First-principles data

With r²SCAN, we obtain for La3MnN5 [#140] a bulk modulus of 137 GPa. Calculations on Ca3Al2As4 [#58] with r²SCAN yield a bulk modulus of 51 GPa. With r²SCAN, we obtain for La3AgAl2 [P4/mmm] a bulk modulus of 51 GPa. With r2SCAN+rVV10, we obtain for Mg6ZnAlSbTe7 [#31] a bulk modulus of 42 GPa.